Simulation summary

Boltzmann equation in r2SCAN, with Mg's mass set to 114.8 predicts that Mg3TeO6 (R-3) (temperature: 300, mass of: Mg, mass: 114.8) has a directionally averaged κ_L at 300 K from the r2SCAN phonon BTE with one element's mass altered of 6.49 W/(m K), a lattice thermal conductivity along the most conductive direction at 300 K (BTE, r2SCAN, atomic mass of one element changed) of 6.69 W/(m K), a lattice thermal conductivity along the least conductive direction at 300 K (BTE, r2SCAN, one element's atomic mass modified) of 6.11 W/(m K), a r2SCAN-BTE phonon thermal conductivity anisotropy factor (highest/lowest direction) at 300 K after changing the atomic mass of one element of 1.09, a κ_lat (avg., isotopically pure, 300 K, r2SCAN-BTE, mass of one element modified) of 6.60 W/(m K) and a r²SCAN BTE mode-averaged phonon linewidth normalized by frequency at 300 K with mass substitution on one element of 2.27 %.
Boltzmann equation in r2SCAN, with Al's mass set to 69.7 predicts that CuAlTe2 (I-42d) (temperature: 300, grain: 20, mass of: Al, mass: 69.7) has a directionally averaged κ_L at 300 K from the r2SCAN phonon BTE with one element's mass altered of 10.99 W/(m K), a lattice thermal conductivity along the most conductive direction at 300 K (BTE, r2SCAN, atomic mass of one element changed) of 11.08 W/(m K), a lattice thermal conductivity along the least conductive direction at 300 K (BTE, r2SCAN, one element's atomic mass modified) of 10.94 W/(m K), a r2SCAN-BTE phonon thermal conductivity anisotropy factor (highest/lowest direction) at 300 K after changing the atomic mass of one element of 1.01, a κ_lat (avg., isotopically pure, 300 K, r2SCAN-BTE, mass of one element modified) of 11.17 W/(m K) and a r²SCAN BTE mode-averaged phonon linewidth normalized by frequency at 300 K with mass substitution on one element of 1.05 %.
Boltzmann equation in r2SCAN, with Be's mass set to 24.3 gives RuBeSi (Fdd2) (temperature: 300, mass of: Be, mass: 24.3) a directionally averaged κ_L at 300 K from the r2SCAN phonon BTE with one element's mass altered of 19.22 W/(m K), a lattice thermal conductivity along the most conductive direction at 300 K (BTE, r2SCAN, atomic mass of one element changed) of 21.57 W/(m K), a lattice thermal conductivity along the least conductive direction at 300 K (BTE, r2SCAN, one element's atomic mass modified) of 16.98 W/(m K), a r2SCAN-BTE phonon thermal conductivity anisotropy factor (highest/lowest direction) at 300 K after changing the atomic mass of one element of 1.27, a κ_lat (avg., isotopically pure, 300 K, r2SCAN-BTE, mass of one element modified) of 20.21 W/(m K) and a r²SCAN BTE mode-averaged phonon linewidth normalized by frequency at 300 K with mass substitution on one element of 0.58 %.
Boltzmann equation in r2SCAN+rVV10, with Ga's mass set to 27 predicts that Ga2BiP (I-42d) (temperature: 300, mass of: Ga, mass: 27.0) has a directionally averaged κ_L at 300 K from the r2SCAN phonon BTE with one element's mass altered of 18.53 W/(m K), a lattice thermal conductivity along the most conductive direction at 300 K (BTE, r2SCAN, atomic mass of one element changed) of 19.60 W/(m K), a lattice thermal conductivity along the least conductive direction at 300 K (BTE, r2SCAN, one element's atomic mass modified) of 16.38 W/(m K), a r2SCAN-BTE phonon thermal conductivity anisotropy factor (highest/lowest direction) at 300 K after changing the atomic mass of one element of 1.20, a κ_lat (avg., isotopically pure, 300 K, r2SCAN-BTE, mass of one element modified) of 18.59 W/(m K) and a r²SCAN BTE mode-averaged phonon linewidth normalized by frequency at 300 K with mass substitution on one element of 0.63 %.
Boltzmann equation in r2SCAN+rVV10, with Te's mass set to 72.6 gives Ga2GeTe (I-42d) (temperature: 300, mass of: Te, mass: 72.6) a directionally averaged κ_L at 300 K from the r2SCAN phonon BTE with one element's mass altered of 11.23 W/(m K), a lattice thermal conductivity along the most conductive direction at 300 K (BTE, r2SCAN, atomic mass of one element changed) of 11.57 W/(m K), a lattice thermal conductivity along the least conductive direction at 300 K (BTE, r2SCAN, one element's atomic mass modified) of 10.54 W/(m K), a r2SCAN-BTE phonon thermal conductivity anisotropy factor (highest/lowest direction) at 300 K after changing the atomic mass of one element of 1.10, a κ_lat (avg., isotopically pure, 300 K, r2SCAN-BTE, mass of one element modified) of 11.51 W/(m K) and a r²SCAN BTE mode-averaged phonon linewidth normalized by frequency at 300 K with mass substitution on one element of 0.89 %.
Boltzmann equation in r2SCAN, with Mg's mass set to 112.4 predicts that MgMnTe2 (P-4m2) (temperature: 300, mass of: Mg, mass: 112.4) (remark: without scattering by spins) has a directionally averaged κ_L at 300 K from the r2SCAN phonon BTE with one element's mass altered of 7.83 W/(m K), a lattice thermal conductivity along the most conductive direction at 300 K (BTE, r2SCAN, atomic mass of one element changed) of 8.05 W/(m K), a lattice thermal conductivity along the least conductive direction at 300 K (BTE, r2SCAN, one element's atomic mass modified) of 7.71 W/(m K), a r2SCAN-BTE phonon thermal conductivity anisotropy factor (highest/lowest direction) at 300 K after changing the atomic mass of one element of 1.04, a κ_lat (avg., isotopically pure, 300 K, r2SCAN-BTE, mass of one element modified) of 8.03 W/(m K) and a κ_L along a at 300 K (BTE, r2SCAN, one element's mass modified) of 7.71 W/(m K).
Boltzmann equation in r2SCAN, with Al's mass set to 200 gives Sc3AlO6 (R-3) (temperature: 300, mass of: Al, mass: 200.0) a directionally averaged κ_L at 300 K from the r2SCAN phonon BTE with one element's mass altered of 11.02 W/(m K), a lattice thermal conductivity along the most conductive direction at 300 K (BTE, r2SCAN, atomic mass of one element changed) of 11.26 W/(m K), a lattice thermal conductivity along the least conductive direction at 300 K (BTE, r2SCAN, one element's atomic mass modified) of 10.55 W/(m K), a r2SCAN-BTE phonon thermal conductivity anisotropy factor (highest/lowest direction) at 300 K after changing the atomic mass of one element of 1.07, a κ_lat (avg., isotopically pure, 300 K, r2SCAN-BTE, mass of one element modified) of 11.02 W/(m K) and a r²SCAN BTE mode-averaged phonon linewidth normalized by frequency at 300 K with mass substitution on one element of 1.41 %.
Boltzmann equation in r2SCAN, with Pb's mass set to 72.6 gives BaPbTeO6 (P312) (temperature: 300, grain: 20, mass of: Pb, mass: 72.6) a directionally averaged κ_L at 300 K from the r2SCAN phonon BTE with one element's mass altered of 4.11 W/(m K), a lattice thermal conductivity along the most conductive direction at 300 K (BTE, r2SCAN, atomic mass of one element changed) of 4.67 W/(m K), a lattice thermal conductivity along the least conductive direction at 300 K (BTE, r2SCAN, one element's atomic mass modified) of 2.99 W/(m K), a r2SCAN-BTE phonon thermal conductivity anisotropy factor (highest/lowest direction) at 300 K after changing the atomic mass of one element of 1.56, a κ_lat (avg., isotopically pure, 300 K, r2SCAN-BTE, mass of one element modified) of 4.13 W/(m K) and a r²SCAN BTE mode-averaged phonon linewidth normalized by frequency at 300 K with mass substitution on one element of 1.45 %.